First-principles data

Calculations on C₆H₁₀N₄O₄ in P1̄ with r2SCAN+rVV10 yield an avg. Bader charge (C) of 0.96 e, an avg. Bader charge (H) of 0.27 e, an avg. Bader charge (O) of -1.06 e and an avg. Bader charge (N) of -1.06 e.

With rev-vdW-DF2, we obtain for a two-dimensional structure of Ge₂SSe in P2₁/c (2L) a cleaving energy of 0.5 J m-2.

With r2SCAN, we obtain for TmMgGa in P6̄2m a ΔH_f of -0.6 eV per atom.

With LDA, we obtain for TiTaCN in P31m a density of states N(E) averaged over approximately E_F ± 0.4 eV of 0.436 states/eV per atom.